{"formula": "Sr3Pt4Ga7", "sg": "C2/m", "xc": "r²SCAN", "imaginary part of the dielectric constant due to interband transitions at 3 eV": 8.9, "imaginary part of the dielectric constant due to interband transitions at 5 eV": 5.8}
{"formula": "Hf₆RuSi₂", "sg": "P6̄2m", "xc": "r²SCAN", "imaginary part of the dielectric constant due to interband transitions at 0.5 eV": 78, "imaginary part of the dielectric constant due to interband transitions at 0.75 eV": 45, "imaginary part of the dielectric constant due to interband transitions at 1 eV": 38, "imaginary part of the dielectric constant due to interband transitions at 1.25 eV": 24, "imaginary part of the dielectric constant due to interband transitions at 1.5 eV": 26, "imaginary part of the dielectric constant due to interband transitions at 2 eV": 19}
{"formula": "Cu₂Au₄Zn₅", "sg": "P2/m", "xc": "r²SCAN", "imaginary part of the dielectric constant due to interband transitions at 0.5 eV": 79, "imaginary part of the dielectric constant due to interband transitions at 0.75 eV": 41, "imaginary part of the dielectric constant due to interband transitions at 1 eV": 26, "imaginary part of the dielectric constant due to interband transitions at 1.25 eV": 17, "imaginary part of the dielectric constant due to interband transitions at 1.5 eV": 15, "imaginary part of the dielectric constant due to interband transitions at 2 eV": 17}
{"formula": "CrNi₂Pt", "sg": "I4̄m2", "xc": "r²SCAN", "imaginary part of the dielectric constant due to interband transitions at 3 eV": 18, "imaginary part of the dielectric constant due to interband transitions at 5 eV": 5.9}
{"formula": "La2Te5", "sg": "Cmcm", "xc": "r2SCAN+rVV10", "imaginary part of the dielectric constant due to interband transitions at 0.5 eV": 24, "imaginary part of the dielectric constant due to interband transitions at 0.75 eV": 9.1, "imaginary part of the dielectric constant due to interband transitions at 1 eV": 4.7, "imaginary part of the dielectric constant due to interband transitions at 1.25 eV": 3.1, "imaginary part of the dielectric constant due to interband transitions at 1.5 eV": 2.4, "imaginary part of the dielectric constant due to interband transitions at 2 eV": 2.4}
{"formula": "Ag₆Zn₇", "sg": "R3̄m", "xc": "r²SCAN", "imaginary part of the dielectric constant due to interband transitions at 3 eV": 12, "imaginary part of the dielectric constant due to interband transitions at 5 eV": 3.2}
{"formula": "La₂PtAg₃", "sg": "Pmm2", "xc": "r²SCAN", "imaginary part of the dielectric constant due to interband transitions at 0.5 eV": 55, "imaginary part of the dielectric constant due to interband transitions at 0.75 eV": 50, "imaginary part of the dielectric constant due to interband transitions at 1 eV": 35, "imaginary part of the dielectric constant due to interband transitions at 1.25 eV": 26, "imaginary part of the dielectric constant due to interband transitions at 1.5 eV": 17, "imaginary part of the dielectric constant due to interband transitions at 2 eV": 9.8}
{"formula": "SrZn₂Si₂", "sg": "P4/nmm", "xc": "r²SCAN", "imaginary part of the dielectric constant due to interband transitions at 0.5 eV": 33, "imaginary part of the dielectric constant due to interband transitions at 0.75 eV": 24, "imaginary part of the dielectric constant due to interband transitions at 1 eV": 14, "imaginary part of the dielectric constant due to interband transitions at 1.25 eV": 7.7, "imaginary part of the dielectric constant due to interband transitions at 1.5 eV": 6.4, "imaginary part of the dielectric constant due to interband transitions at 2 eV": 14}
{"formula": "Mn2Co2NiRhGa2", "sg": "P-4m2", "xc": "r²SCAN", "imaginary part of the dielectric constant due to interband transitions at 3 eV": 16, "imaginary part of the dielectric constant due to interband transitions at 5 eV": 7.9}
{"formula": "SrCu₂Si₂", "sg": "I4/mmm", "xc": "r²SCAN", "imaginary part of the dielectric constant due to interband transitions at 0.5 eV": 25, "imaginary part of the dielectric constant due to interband transitions at 0.75 eV": 20, "imaginary part of the dielectric constant due to interband transitions at 1 eV": 12, "imaginary part of the dielectric constant due to interband transitions at 1.25 eV": 9.7, "imaginary part of the dielectric constant due to interband transitions at 1.5 eV": 8.4, "imaginary part of the dielectric constant due to interband transitions at 2 eV": 7.9}
{"formula": "La₂IrGa₃", "sg": "Cm", "xc": "r²SCAN", "imaginary part of the dielectric constant due to interband transitions at 0.5 eV": 74, "imaginary part of the dielectric constant due to interband transitions at 0.75 eV": 54, "imaginary part of the dielectric constant due to interband transitions at 1 eV": 43, "imaginary part of the dielectric constant due to interband transitions at 1.25 eV": 29, "imaginary part of the dielectric constant due to interband transitions at 1.5 eV": 28, "imaginary part of the dielectric constant due to interband transitions at 2 eV": 18}
{"formula": "Pd5Pt2Al", "sg": "Pbam", "xc": "r²SCAN", "imaginary part of the dielectric constant due to interband transitions at 3 eV": 11, "imaginary part of the dielectric constant due to interband transitions at 5 eV": 4.6}
{"formula": "SmOs₂Si₂", "sg": "I4/mmm", "xc": "r²SCAN", "imaginary part of the dielectric constant due to interband transitions at 0.5 eV": 46, "imaginary part of the dielectric constant due to interband transitions at 0.75 eV": 30, "imaginary part of the dielectric constant due to interband transitions at 1 eV": 20, "imaginary part of the dielectric constant due to interband transitions at 1.25 eV": 14, "imaginary part of the dielectric constant due to interband transitions at 1.5 eV": 12, "imaginary part of the dielectric constant due to interband transitions at 2 eV": 8.8}
{"formula": "Mg₃Pd", "sg": "Pmmn", "xc": "r²SCAN", "imaginary part of the dielectric constant due to interband transitions at 0.5 eV": 78, "imaginary part of the dielectric constant due to interband transitions at 0.75 eV": 68, "imaginary part of the dielectric constant due to interband transitions at 1 eV": 32, "imaginary part of the dielectric constant due to interband transitions at 1.25 eV": 17, "imaginary part of the dielectric constant due to interband transitions at 1.5 eV": 12, "imaginary part of the dielectric constant due to interband transitions at 2 eV": 14}
{"formula": "Ti3WNi2", "sg": "P4/mmm", "xc": "r²SCAN", "imaginary part of the dielectric constant due to interband transitions at 3 eV": 18, "imaginary part of the dielectric constant due to interband transitions at 5 eV": 11}
{"formula": "BaPt₂In₂", "sg": "P4/nmm", "xc": "r²SCAN", "imaginary part of the dielectric constant due to interband transitions at 0.5 eV": 62, "imaginary part of the dielectric constant due to interband transitions at 0.75 eV": 42, "imaginary part of the dielectric constant due to interband transitions at 1 eV": 33, "imaginary part of the dielectric constant due to interband transitions at 1.25 eV": 27, "imaginary part of the dielectric constant due to interband transitions at 1.5 eV": 22, "imaginary part of the dielectric constant due to interband transitions at 2 eV": 12}
{"formula": "Sr₂AlGe₂", "sg": "C2/m", "xc": "r²SCAN", "imaginary part of the dielectric constant due to interband transitions at 0.5 eV": 38, "imaginary part of the dielectric constant due to interband transitions at 0.75 eV": 25, "imaginary part of the dielectric constant due to interband transitions at 1 eV": 12, "imaginary part of the dielectric constant due to interband transitions at 1.25 eV": 8.3, "imaginary part of the dielectric constant due to interband transitions at 1.5 eV": 7.1, "imaginary part of the dielectric constant due to interband transitions at 2 eV": 13}
{"formula": "AuIn₂S", "sg": "R3̄m", "xc": "r²SCAN", "imaginary part of the dielectric constant due to interband transitions at 0.5 eV": 42, "imaginary part of the dielectric constant due to interband transitions at 0.75 eV": 32, "imaginary part of the dielectric constant due to interband transitions at 1 eV": 30, "imaginary part of the dielectric constant due to interband transitions at 1.25 eV": 29, "imaginary part of the dielectric constant due to interband transitions at 1.5 eV": 29, "imaginary part of the dielectric constant due to interband transitions at 2 eV": 18}
{"formula": "SrRuZn₃", "sg": "C2/m", "xc": "r²SCAN", "imaginary part of the dielectric constant due to interband transitions at 0.5 eV": 57, "imaginary part of the dielectric constant due to interband transitions at 0.75 eV": 36, "imaginary part of the dielectric constant due to interband transitions at 1 eV": 25, "imaginary part of the dielectric constant due to interband transitions at 1.25 eV": 23, "imaginary part of the dielectric constant due to interband transitions at 1.5 eV": 21, "imaginary part of the dielectric constant due to interband transitions at 2 eV": 16}
{"formula": "ZnSnSb2", "sg": "P-4m2", "xc": "r2SCAN+rVV10", "imaginary part of the dielectric constant due to interband transitions at 0.5 eV": 2.7, "imaginary part of the dielectric constant due to interband transitions at 0.75 eV": 3.3, "imaginary part of the dielectric constant due to interband transitions at 1 eV": 4.7, "imaginary part of the dielectric constant due to interband transitions at 1.25 eV": 7.5, "imaginary part of the dielectric constant due to interband transitions at 1.5 eV": 13, "imaginary part of the dielectric constant due to interband transitions at 2 eV": 10}
{"formula": "Ba₂MgGa₃Sn₄", "sg": "P4̄m2", "xc": "r²SCAN", "imaginary part of the dielectric constant due to interband transitions at 0.5 eV": 38, "imaginary part of the dielectric constant due to interband transitions at 0.75 eV": 22, "imaginary part of the dielectric constant due to interband transitions at 1 eV": 20, "imaginary part of the dielectric constant due to interband transitions at 1.25 eV": 18, "imaginary part of the dielectric constant due to interband transitions at 1.5 eV": 21, "imaginary part of the dielectric constant due to interband transitions at 2 eV": 27}
{"formula": "Y₄GaGe₃", "sg": "Pmm2", "xc": "r²SCAN", "imaginary part of the dielectric constant due to interband transitions at 3 eV": 14, "imaginary part of the dielectric constant due to interband transitions at 5 eV": 9.2}
{"formula": "Sc₂MgZrC", "sg": "P4/mmm", "xc": "r²SCAN", "imaginary part of the dielectric constant due to interband transitions at 0.5 eV": 28, "imaginary part of the dielectric constant due to interband transitions at 0.75 eV": 22, "imaginary part of the dielectric constant due to interband transitions at 1 eV": 19, "imaginary part of the dielectric constant due to interband transitions at 1.25 eV": 18, "imaginary part of the dielectric constant due to interband transitions at 1.5 eV": 17, "imaginary part of the dielectric constant due to interband transitions at 2 eV": 16}
{"formula": "Ba₂PdPaO₆", "sg": "P4/mmm", "xc": "r²SCAN", "imaginary part of the dielectric constant due to interband transitions at 3 eV": 0.80, "imaginary part of the dielectric constant due to interband transitions at 5 eV": 3.7}
{"formula": "SrNiGe₂", "sg": "Cmcm", "xc": "r²SCAN", "imaginary part of the dielectric constant due to interband transitions at 3 eV": 11, "imaginary part of the dielectric constant due to interband transitions at 5 eV": 6.4}
{"formula": "La4AgAuN", "sg": "Cmcm", "xc": "r²SCAN", "imaginary part of the dielectric constant due to interband transitions at 3 eV": 6.5, "imaginary part of the dielectric constant due to interband transitions at 5 eV": 6.6}
{"formula": "Zr6CoCu", "sg": "I4/mmm", "xc": "r²SCAN", "imaginary part of the dielectric constant due to interband transitions at 3 eV": 15, "imaginary part of the dielectric constant due to interband transitions at 5 eV": 9.1}
{"formula": "PtZnSn", "sg": "Pnma", "xc": "r²SCAN", "imaginary part of the dielectric constant due to interband transitions at 3 eV": 8.3, "imaginary part of the dielectric constant due to interband transitions at 5 eV": 4.5}
{"formula": "SrMg₉Pt₂", "sg": "I4₁/amd", "xc": "r²SCAN", "imaginary part of the dielectric constant due to interband transitions at 3 eV": 6.7, "imaginary part of the dielectric constant due to interband transitions at 5 eV": 2.8}
{"formula": "CaPt₂Al₂", "sg": "I4/mmm", "xc": "r²SCAN", "imaginary part of the dielectric constant due to interband transitions at 3 eV": 5.0, "imaginary part of the dielectric constant due to interband transitions at 5 eV": 4.4}
{"formula": "Mg₂In₃Bi₄", "sg": "C2/m", "xc": "r2SCAN+rVV10", "imaginary part of the dielectric constant due to interband transitions at 0.5 eV": 41, "imaginary part of the dielectric constant due to interband transitions at 0.75 eV": 53, "imaginary part of the dielectric constant due to interband transitions at 1 eV": 56, "imaginary part of the dielectric constant due to interband transitions at 1.25 eV": 53, "imaginary part of the dielectric constant due to interband transitions at 1.5 eV": 45, "imaginary part of the dielectric constant due to interband transitions at 2 eV": 36}
{"formula": "Ruddlesden–Popper Sr₃Ir₂O₇", "sg": "I4/mmm", "xc": "r²SCAN", "imaginary part of the dielectric constant due to interband transitions at 3 eV": 3.0, "imaginary part of the dielectric constant due to interband transitions at 5 eV": 2.2}